[PBEsol, with HSE06's band energies] CaTiF6 [Fm-3m]: ρ_acoustic/ρ_total for holes, to the nearest 5% = 5 %, momentum relaxation time τ_m for holes = 2 fs, μ_p ∥ c (uniaxial crystal) = 1 cm²/(V s), μ_h (best axis, full matrix elements) = 1 cm²/(V s), abs(S) at n_h = 10¹⁸ cm⁻³ (same model) = 790 μV K⁻¹, hole density-of-states effective mass (HSE06 bands) = 16.29 m_0